Formula  Space group  Functional  Remark  top zone-centre optical mode [cm⁻¹]
In3Ga2AsBi4  R3m, rhombohedral  PBEsol  without LO-TO splitting  225
Sr2As2O2S3  C2/m, monoclinic  PBEsol  without LO-TO splitting  699
CIAs  Pmmn  PET-OMat-S+D3(BJ) (machine-learned potential)  without LO-TO splitting  1228
hcp Ni  P6_3/mmc, hexagonal  r2SCAN  without LO-TO splitting  287